Within PBE+D3(BJ), Hf3ZrSe8 in P2/m, no. 10 (+1.5% biaxial (100) strain at constant perpendicular cell length) is found to have an energy relative to the unstrained cell of 4.522 meV/atom and a mean in-plane stress, positive in tension of 2.009 GPa.
Within r²SCAN+rVV10, Tl2SnCl6 in Fm-3m is found to have a density of 5.11 g/cm³ and a cohesive energy of 3.09 eV/atom.
Lu2Co15Ni2 in R-3m, no. 166 was studied in r²SCAN, where its volume equals 12 Å³/atom.
TiSbI3Cl4 in P6_3mc, no. 186 was studied in r²SCAN+D4, where its density equals 3.30 g/cm³ and its energy above competing phases equals 31 meV/atom.
HfZr2NbN4 in P-6m2 was studied in DFT-LDA, where its energy of formation equals -2.0 eV/atom.
Within vdW-DF-cx, Tl4OF2 in I-42m, no. 121 is found to have a volume of 25 Å³/atom.
BeTe in P6_3mc, no. 186 was studied in r²SCAN+rVV10, where its density equals 5.07 g/cm³, its energy above competing phases equals -459 meV/atom and its cohesive energy equals 3.65 eV/atom. Measurements on BeTe (F-43m) find a density of 5.09 g/cm³ and a cohesive energy of 661 kJ/mol, or 3.43 eV per atom (heats of formation).
CuPt in P-6m2 was studied in BLYP, where its volume equals 15 Å³/atom.